Simulation summary

Ta8Zn (space group I4/mmm) by r2SCAN meta-GGA => calculated bandgap energy 0.00 eV
LiSr2OsN4 (space group P21/m) by r2SCAN meta-GGA => calculated bandgap energy 0.15 eV
CsNbI5Cl (space group P1), lattice fixed to that of RbNbI5Cl by HSE06 hybrid DFT => calculated bandgap energy 1.28 eV
CdTlAsSe (space group R3m) by PBEsol0 => calculated bandgap energy 0.56 eV